Simulation summary

rev-vdW-DF2 predicts that S3 Se5 V1 Zr3 in P3m1 has a cell volume V of 272.7 Å³, a number of atoms in the cell of 12 and a volume per atom of 22.73 Å³.
GGA-PBE predicts that C6 Nb1 Ta3 Ti2 in Pm has a unit-cell volume of 130.9 Å³ and a number of formula units Z of 1.
HSE06 gives Al5As2Sb3 in Cm a volume of the conventional unit cell (20 atoms) of 532.4 Å³.
SevenNet-l3i5 (machine-learned potential) predicts that Hg6 S2 Se1 Te3 in P3m1 has a conventional cell volume of 392.2 Å³ and a number of formula units Z of 1.
HSE06 gives Li6 O48 Sb17 Ta1 in P1 a conventional cell volume of 814.3 Å³, a number of atoms in the cell of 72 and a volume per atom of 11.31 Å³.
GGA-PBEsol gives Os1 Ru1 Zr8 in P-1 a unit cell volume of 199.9 Å³, a number of formula units Z of 1 and a volume per atom of 19.99 Å³.
GAM predicts that Co1 Cu4 Sr1 in P-6m2 has a volume of the unit cell (6 atoms) of 101.2 Å³.
PET-OMAD-S (machine-learned potential) gives Cu1 S1 Se1 in Pmn2₁ a cell volume V (6 atoms) of 103.6 Å³ and a volume per atom of 17.27 Å³.
LAK gives double perovskite Ba₂ScTaO₆ a cell volume V (Z = 4) of 574.3 Å³.
MACE-MPA-0+D3(BJ) (machine-learned potential) gives In2Ga2AsSb3 in R3m a cell volume (hexagonal axes) of 725.3 Å³ and a number of formula units Z of 3.
PET-MAD-S 1.6 (machine-learned potential) gives Ag1 Cu3 in P4/nmm a unit cell volume of 103.5 Å³, a number of atoms in the cell of 8 and a volume per atom of 12.94 Å³.
GGA-PBE predicts that Heusler Co₂MnGa in Fm-3m has a volume of the conventional unit cell of 189.4 Å³, a number of formula units Z of 4 and a volume per atom of 11.84 Å³.
GGA-PBEsol gives Ba3In2O5F2 in I4/mmm a unit cell volume of 395.0 Å³ and a number of formula units Z of 2.
GGA-PBE gives Bi3 Pd1 Pt3 Sb5 in P1 a volume of the conventional unit cell (12 atoms) of 295.2 Å³.
GGA-PBE predicts that ordered Hf₀.₂₅Ti₀.₇₅O₂ in Immm has a unit cell volume of 538.1 Å³ and a number of atoms in the cell of 48.
GGA-PBEsol predicts that Hf1 N3 Zr2 in P-3m1 has a unit cell volume of 70.00 Å³, a number of formula units Z of 1 and a volume per atom of 11.67 Å³.